| formula | space group | system | theory | remark | result | measured |
|---|---|---|---|---|---|---|
| pyrite-type ZnS₂ | - | - | r2SCAN meta-GGA | - | mean phonon frequency (Zn) 114 cm-1; mean phonon frequency (S) 264 cm-1 | - |
| PbSe | P6₃/mmc, no. 194 | (10-10) facet, 7.3 Å film | DFT-LDA | - | calculated smallest direct gap 0.425 eV | bulk PbSe (rocksalt, Fm-3m): smallest direct gap 0.29 eV (300 K, direct) |
| Sr₂ZnRhO₆ | I4/m, no. 87 | - | r2SCAN meta-GGA | - | gap slope with pressure -5.4 meV/GPa; calculated gap slope with log volume 0.79 eV; calculated least direct gap slope with log volume -0.89 eV; log moment slope with log volume 0.12; hydrostatic bulk modulus 146 GPa | - |
| BaAg₂SiS₄ | I-42m, no. 121 | - | r²SCAN+rVV10 | - | net magnetic moment 0.0 μB per atom | - |
| Sc₆MnIr₅ | Cmmm, no. 65 | - | r²SCAN + SOC | - | magnetic anisotropy constant 0.27 MJ/m³; magnetic anisotropy energy 0.35 meV per magnetic atom; magnetic anisotropy field 2.9 T; magnetic hardness parameter 2.51; bound on the energy product 11 kJ/m³; spin magnetisation 0.23 T | - |
| AlRhF₆ | R-3, no. 148 | hole carriers | HSE06 + SOC | The holes are so heavy that they may hop rather than move in bands, which the calculation assumes | Seebeck coefficient at 900 K (doping 1e+18 per cm³) 886 μV/K; Seebeck coefficient at 900 K (doping 1e+19 per cm³) 687 μV/K; Seebeck coefficient at 900 K (doping 1e+20 per cm³) 489 μV/K; Seebeck coefficient at 900 K (doping 1e+21 per cm³) 289 μV/K | - |
| NaBa₃SbS₆ | R-3c, no. 167 | - | r²SCAN+rVV10 | - | electrons per atom (filled shells, Ba 5p) 6.0; band centre from the valence band top (filled shells, Ba 5p) -11.84 eV; electrons per atom (filled shells, Sb 5s) 1.4; band centre from the valence band top (filled shells, Sb 5s) -10.02 eV; electrons per atom (filled shells, Sb 5p) 2.5; electrons per atom (filled shells, S 3p) 5.1 | - |
| LaIr₃Pt₂ | P6/mmm, no. 191 | - | DFT (PBEsol) | - | density of states within about 0.2 eV of the Fermi level 0.817 states/eV per atom; shear modulus (Hill average) 103.3 GPa; Young's modulus (Hill average) 270.1 GPa; elastic constant C11 343.4 GPa; elastic constant C12 176.4 GPa; elastic constant C13 153.9 GPa | - |
| Sc₃HfRh₄ | R-3m, no. 166 | - | r2SCAN meta-GGA | - | elastic constant (C11) 218 GPa; elastic constant (C12) 140 GPa; elastic constant (C13) 118 GPa; elastic constant (C33) 238 GPa; elastic constant (C44) 25.5 GPa; elastic constant (C14) -23.8 GPa | - |
| Hf3Ir3Co3Al2In | Imm2 | - | DFT (PBEsol) | - | density of states within about 0.4 eV of the Fermi level 0.454 states/eV per atom; spin polarisation near the Fermi level 25.54 %; shear modulus (Hill average) 79.09 GPa; Young's modulus (Hill average) 209.8 GPa; highest zone-centre vibration of the computed cell 296.9 cm⁻¹; largest spin moment on one atom 0.945 μB | - |
| La₂YAg₂ | P2₁/m, no. 11 | - | r2SCAN meta-GGA | - | mean Bader basin volume (La) 31.1 Å³; mean Bader basin volume (Y) 19.8 Å³; mean Bader basin volume (Ag) 29.8 Å³ | - |
| Sr₂GeBr₆ | P2₁/c, no. 14 | - | r²SCAN+rVV10 | - | electron density of states mass 1.6 m_e; effective density of conduction states at 300 K 5e+19 per cm³; distance to the next conduction band 0.02 eV; hole mass 3.0 m_e; hole density of states mass 2.8 m_e; effective density of valence states at 300 K 1.2e+20 per cm³ | - |